DFT results

1. CaYO(BO3) in Pnma: r2SCAN nearest neighbours (B–O) 1.38 Å, nearest neighbours (Y–O) 2.19 Å, nearest neighbours (Ca–O) 2.22 Å
2. NbCoNiZn in F-43m: r2SCAN nearest neighbours (Co–Zn) 2.57 Å, nearest neighbours (Nb–Co) 2.57 Å, nearest neighbours (Nb–Ni) 2.57 Å
3. C8H12FeN2O4S in Pmc21: r2SCAN+rVV10 nearest neighbours (N–H) 1.02 Å, nearest neighbours (H–C) 1.09 Å, nearest neighbours (C–C) 1.39 Å, nearest neighbours (O–S) 1.48 Å, nearest neighbours (Fe–O) 2.04 Å
4. La2Mo2C3 in P21/c: r2SCAN nearest neighbours (Mo–C) 1.96 Å, nearest neighbours (La–C) 2.65 Å